First-principles data

Ca4 P2 Se1 (Fd-3m, cubic), hole carriers
functional: HSE06+SOC
highest power factor over relaxation time (300 K): 63 ×10¹⁰ W/(m K² s)
highest power factor over relaxation time (600 K): 69 ×10¹⁰ W/(m K² s)
highest power factor over relaxation time (900 K): 70 ×10¹⁰ W/(m K² s)